With r2SCAN+rVV10 shifted to the HSE06 gap, we obtain for C12H11N3O4 (P2_1) a refractive index at long wavelengths of 1.82, an electronic permittivity of 3.30, a refractive index at 589 nm of 1.89, a birefringence at long wavelengths of 0.344, a birefringence at 589 nm of 0.379 and an onset of direct absorption at 1 per μm of 2.83 eV.
Calculations on Sr2Zn5Sn (Cmcm) with r²SCAN yield an interband ε2 (0.5 eV) of 68, an interband ε2 (0.75 eV) of 53, an interband ε2 (1 eV) of 41, an interband ε2 (1.25 eV) of 28, an interband ε2 (1.5 eV) of 20 and an interband ε2 (2 eV) of 21.
Calculations on La3NiPd2Sn3 (P-62m) with r²SCAN yield a states at Fermi level with spin-orbit coupling of 0.23 per eV per atom.
With r2SCAN with HSE06 band edges, we obtain for O vacancy in ScNbO4 (Pnc2) (site 4c at 0.19 0.21 0.29) (remark: further charges may be stable) a transition level above valence band (+2/+1) of 3.45 eV, a transition level below conduction band (+2/+1) of 1.47 eV, a transition level above valence band (+1/0) of 4.08 eV and a transition level below conduction band (+1/0) of 0.83 eV.
Calculations on orthorhombic Cu3AsS4 (+0.5% biaxial strain in the (100) plane) with r²SCAN yield a lowest optical phonon at the zone centre (negative if imaginary) of 63.36 cm⁻¹.
Calculations on Ba3SrCa2Te6 (C2/m) with r2SCAN+rVV10 yield an energy above hull of 23 meV/atom, a cohesive energy of 4.36 eV/atom, a density of 4.87 g/cm³ and a formation energy with spin-orbit coupling of -2.008 eV/atom.
With r²SCAN, we obtain for Sc3CoIn (P6_3/mmc) (-2.4% uniaxial strain along [1-100], other dimensions held) a density of states within about 0.2 eV of the Fermi level of 0.853 states/eV per atom, an energy relative to the unstrained cell of 4.462 meV/atom and a uniaxial stress, positive in tension of -2.801 GPa.
Calculations on Bi2SnSe4 (R-3m) with HSE06+SOC yield a undoped conductivity over relaxation time (300 K) of 0.024 ×10¹⁸ per Ω m s, a undoped conductivity over relaxation time (600 K) of 0.60 ×10¹⁸ per Ω m s and a undoped conductivity over relaxation time (900 K) of 2.1 ×10¹⁸ per Ω m s.
With HSE, we obtain for Y2ScInS6 (R3) a computed least direct gap of 2.93 eV and a computed band gap with spin-orbit coupling of 2.62 eV.
Calculations on YRh6Ge4 (P-6m2) with SevenNet-0 (machine-learned potential) yield an elastic constant C44 of 49.27 GPa, a Poisson's ratio (Hill average) of 0.394, a longitudinal speed of sound in a polycrystal of 4.888 km/s, a transverse speed of sound in a polycrystal of 2.041 km/s and an elastic Debye temperature of 273.8 K.
With r²SCAN, we obtain for an Y4RhZn2Al(0001) slab (R-3m) (top layer Zn, then Y) a work function of 3.90 eV.
With r2SCAN with HSE06 band edges, we obtain for an O monovacancy in NaBa3TaO6 (R-3c) (in the growth that favours it most) (remark: further charges may be stable) a formation energy with Fermi level in mid gap of -1.02 eV.